DFT results

pyrite-type MgSe<sub>2</sub> / HSE / cell volume (Z = 4) 269.8 Å³ / volume per atom 22.48 Å³
Al<sub>5</sub>W in R-3c / PET-OMAD-S (machine-learned potential) / volume of the unit cell (hexagonal axes) 545.9 Å³ / number of atoms in the cell 36
GeSn<sub>4</sub>C in P3m1 / PET-OMAD-S (machine-learned potential) / unit cell volume (6 atoms) 154.1 Å³
TiIn<sub>2</sub>Br<sub>6</sub> in P-31m / r²SCAN+rVV10 / volume of the unit cell 299.2 Å³ / number of atoms in the cell 9 / volume per atom 33.25 Å³
Ga<sub>6</sub>P<sub>3</sub>SbAs<sub>2</sub> in Cm / PET-MAD-S 1.6 (machine-learned potential) / volume of the conventional unit cell 538.0 Å³ / number of formula units Z 2 / volume per atom 22.41 Å³
Cd<sub>4</sub>Mg<sub>2</sub>SSe<sub>5</sub> in P3m1 / r²SCAN+rVV10 / volume of the unit cell 324.5 Å³ / number of formula units Z 1
CaTiO3 in P4mm / GGA-PBEsol (remark: doubtful: it relaxed to a cell whose proportions differ from the given one's by over 8%) / volume of the conventional unit cell (5 atoms) 58.44 Å³
GaAl<sub>2</sub>Li<sub>3</sub>S<sub>6</sub> in Cm / vdW-DF3-opt1 / volume of the unit cell (Z = 2) 415.8 Å³
VKO<sub>3</sub> in Pbcm / r²SCAN / conventional cell volume 313.4 Å³ / number of formula units Z 4 / volume per atom 15.67 Å³
IrCr<sub>5</sub>V<sub>6</sub> in Immm / r²SCAN / cell volume V 308.6 Å³ / number of atoms in the cell 24 / volume per atom 12.86 Å³
Al<sub>7</sub>GaP<sub>8</sub> in R3m / PBE+D3 / unit-cell volume (hexagonal axes) 998.7 Å³ / number of formula units Z 3
TiSrF<sub>5</sub> in P2<sub>1</sub>/c / r²SCAN / volume of the unit cell 451.6 Å³ / number of atoms in the cell 28 / volume per atom 16.13 Å³